Computed values

Formula; Symmetry; Method; Result
La2GdO3; P-3m1; HSE06; unit cell volume (Z = 1) 96.36 Å³
ThSi2; No. 141; r2SCAN; conventional cell volume (12 atoms) 246.4 Å³
HfNbTi2O8; No. 35; PBEsol; conventional cell volume (24 atoms) 269.2 Å³
In4NSb3; No. 8; PBEsol; volume of the unit cell (Z = 2) 459.4 Å³
Hg2SnSiBi4; No. 82; SevenNet-0 (machine-learned potential); "unit cell volume 607.8 Å³; number of formula units Z 2"
SnSi2C3; No. 156; r2SCAN+rVV10; "volume of the unit cell 75.55 Å³; number of atoms in the cell 6"
Sr2NiH4; No. 139; SCAN+rVV10; cell volume (Z = 2) 196.6 Å³
InS; No. 139; GAM; "unit cell volume 246.6 Å³; number of atoms in the cell 8"
TiMo6; Fmmm; EAM (force field); cell volume V (Z = 4) 444.0 Å³
Pb4CdSe2Te3; No. 160; r2SCAN; cell volume V (hexagonal axes, 30 atoms) 935.7 Å³
Sb2OS2; No. 36; HSE06; unit-cell volume (20 atoms) 444.2 Å³
Ti4HfCN4; R3m; PET-OMAD-S (machine-learned potential); "cell volume (hexagonal axes) 295.5 Å³; number of formula units Z 3"
TiNbAu; No. 164; r2SCAN+rVV10; "unit-cell volume 101.4 Å³; number of formula units Z 2; volume per atom 16.91 Å³"
KLaNb2O6; No. 123; MACE-MPA-0 (machine-learned potential); "volume of the conventional unit cell 134.9 Å³; number of atoms in the cell 10; volume per atom 13.49 Å³"
Li5Ge2BO8; No. 1; B3LYP; unit cell volume (16 atoms) 155.7 Å³
TiCoAl2; No. 160; MACE-MPA-0 (machine-learned potential); "cell volume (hexagonal axes) 173.4 Å³; number of atoms in the cell 12"